First-principles data

| formula | symmetry | theory | remark | result |
|---|---|---|---|---|
| MgInCl<sub>3</sub> | Pm-3m | HSE06 hybrid DFT | - | volume of the conventional unit cell 123.8 Å³; number of atoms in the cell 5; volume per atom 24.77 Å³ |
| Rb<sub>4</sub>Ge(P<sub>2</sub>S<sub>6</sub>)<sub>2</sub> | C2/c | optB88-vdW | - | cell volume V (84 atoms) 2269 Å³; volume per atom 27.01 Å³ |
| Sn<sub>3</sub>S<sub>2</sub>Te | P-3m1 | optB88-vdW | - | cell volume V (Z = 2) 338.8 Å³ |
| Nb<sub>2</sub>RhNiCu<sub>2</sub>Al<sub>2</sub> | P-4m2 | PET-OMat-S (machine-learned potential) | - | conventional cell volume (8 atoms) 114.5 Å³ |
| ZrW<sub>2</sub> | Fd-3m | DFT (PBE) | - | unit-cell volume (24 atoms) 449.1 Å³ |
| Ca<sub>3</sub>Mg<sub>4</sub>Ag<sub>2</sub>La<sub>3</sub> | Imm2 | DFT (PBEsol) | - | unit cell volume (24 atoms) 676.7 Å³ |
| Co<sub>3</sub>Ag<sub>2</sub>Ni<sub>3</sub> | P3m1 | HSE06 hybrid DFT | - | unit cell volume (Z = 1) 106.6 Å³ |
| Zn4S3Te | P3m1 | PBEsol+D3 | - | volume of the conventional unit cell 164.9 Å³; number of formula units Z 1 |
| Ra<sub>2</sub>YMoO<sub>6</sub> | Fm-3m | PET-MAD-S 1.6 (machine-learned potential) | - | unit-cell volume (Z = 4) 614.3 Å³ |
| ZrTaSi | Imma | HSE06 hybrid DFT | - | unit-cell volume 213.4 Å³; number of formula units Z 4 |
| ordered MnAl<sub>1.5</sub>Ga<sub>1.5</sub> | C222 | r2SCAN meta-GGA | - | unit-cell volume (16 atoms) 236.0 Å³ |
| LiTl<sub>2</sub>GaF<sub>6</sub> | Fm-3m | r2SCAN meta-GGA | - | conventional cell volume 552.8 Å³; number of formula units Z 4; volume per atom 13.82 Å³ |
| ordered WSe<sub>1.25</sub>Te<sub>0.75</sub> | P3m1 | r2SCAN+D3(BJ) | - | volume of the unit cell 267.4 Å³; number of atoms in the cell 12 |
| SrCaPd<sub>2</sub>O<sub>6</sub> | Amm2 | r2SCAN meta-GGA | - | volume of the unit cell 234.8 Å³; number of formula units Z 2; volume per atom 11.74 Å³ |
| Zr2VC3 | Immm | PET-OMat-S (machine-learned potential) | - | unit cell volume 140.6 Å³; number of atoms in the cell 12 |
| Hg4ZnSeTe4 | R3m | SevenNet-l3i5 (machine-learned potential) | - | unit cell volume (hexagonal axes) 1026 Å³; number of atoms in the cell 30 |
| BaZn<sub>2</sub>AlGe | Imm2 | mBEEF | - | cell volume V 221.0 Å³; number of formula units Z 2; volume per atom 22.10 Å³ |
| Pb<sub>2</sub>MgSe<sub>3</sub> | Immm | DFT-LDA | - | cell volume 302.4 Å³; number of formula units Z 2; volume per atom 25.20 Å³ |
| C<sub>15</sub>H<sub>11</sub>ClO<sub>2</sub> | P2<sub>1</sub> | r2SCAN+rVV10 | - | unit cell volume 573.6 Å³; number of formula units Z 2 |
| Au2Cu | Cmcm | DFT (PBEsol) | - | unit-cell volume (Z = 4) 182.9 Å³ |
| K<sub>2</sub>MgGeS<sub>4</sub> | I-42m | r2SCAN+rVV10 | - | unit-cell volume 373.1 Å³; number of formula units Z 2 |
| Hf<sub>4</sub>AlN<sub>3</sub> | P6<sub>3</sub>/mmc | PET-OMat-S (machine-learned potential) | - | volume of the unit cell (Z = 2) 220.1 Å³ |
| ordered Cd<sub>0.75</sub>Zn<sub>0.25</sub>S<sub>0.75</sub>Te<sub>0.25</sub> | Amm2 | DFT (PBEsol) | - | cell volume V (16 atoms) 332.6 Å³; volume per atom 20.79 Å³ |
| Sn2TiS2Se4 | P3m1 | HSE06+D3(BJ) | - | unit cell volume 201.8 Å³; number of formula units Z 1; volume per atom 22.42 Å³ |
| Pt4GaAlGe2 | Pm | r2SCAN meta-GGA | - | conventional cell volume 128.2 Å³; number of atoms in the cell 8 |
| Ba<sub>2</sub>SnAl | R3m | r2SCAN meta-GGA | - | volume of the conventional unit cell (hexagonal axes, 12 atoms) 525.3 Å³ |
| La2Si2O7 | P21/m | r2SCAN+D3(BJ) | - | volume of the conventional unit cell 322.5 Å³; number of formula units Z 2; volume per atom 14.66 Å³ |
| tetragonal PbTiO3 | P4mm | DFT (PBE) | - | unit-cell volume 70.42 Å³; number of atoms in the cell 5 |
| stannite Cu2ZnSiTe4 | I-42m | r2SCAN meta-GGA | - | unit cell volume 425.4 Å³; number of formula units Z 2; volume per atom 26.59 Å³ |
| Mn3Fe6Ni4Pd2 | P-1 | PET-OMat-S (machine-learned potential) | - | unit-cell volume (15 atoms) 174.5 Å³; volume per atom 11.63 Å³ |
| Ta<sub>8</sub>Re | I4/mmm | HSE12s | - | cell volume V (18 atoms) 317.5 Å³ |
| Br<sub>4</sub>I<sub>3</sub>Cl | Imm2 | r2SCAN+D3(BJ) | doubtful: it relaxed to a cell whose proportions differ from the given one's by over 8% | cell volume 564.2 Å³; number of formula units Z 2; volume per atom 35.26 Å³ |